According to r2SCAN+rVV10, trigonal Ga₂Mg₂SeS₄ (P3̄m1) has a distance to the next valence band of 0.00 eV.

According to PBEsol, monoclinic AlGa₂N₃ (Cm) has a mean electron mass of 0.22 m_e.

At the r²SCAN level, tetragonal ZrLaAsO (P4/nmm) shows a volume of 21.2 Å³/atom.

At the r2SCAN+rVV10 with HSE06 band edges level, V_H in monoclinic C₇H₇LiO₄ (P2₁/c) (Wyckoff 4e, x = 0.29, y = 0.58, z = 0.42, equilibrated with the competing phases the compound would decompose into) shows a formation energy with Fermi level in mid gap of 1.89 eV.

At the HSE06 level, rhombohedral Zn₄CdSSe₄ (R3m) shows a theoretical smallest direct gap of 1.880 eV.

According to r2SCAN with HSE06 band edges, Mg_In in orthorhombic AlInN₂ (Pmc2₁) (remark: further charges may be stable) has a transition level above valence band (0/-1) of 0.58 eV and a transition level below conduction band (0/-1) of 1.92 eV.

According to HSE06, orthorhombic Fe₂AcSr₃O₈ (Amm2) has a sizes of the largest moments within atomic spheres (Fe) of 3.79 μB and a sizes of the largest moments within atomic spheres (O) of 0.12 μB.

At the r²SCAN level, monoclinic AuAg₃Sc (Cm) shows an elastic constant (C11) of 174 GPa, an elastic constant (C12) of 102 GPa, an elastic constant (C13) of 69.7 GPa, an elastic constant (C22) of 145 GPa, an elastic constant (C23) of 94.6 GPa and an elastic constant (C33) of 159 GPa.